Computed values

Task: estimate the r²SCAN+rVV10 result for NiSb(0001) on YOF(0001) (remark: this method failed a lab check: work of separation).
Answer: interfacial work of separation 0.90 J m-2

Q: What does r²SCAN+rVV10 give for ferroelectric orthorhombic HfO₂(100) on AlF₃(011̄2)?
A: The interfacial work of separation is 1.83 J m-2, the shortest interatomic distance across the interface is 1.83 Å and the interfacial dipole is -1.59 eV.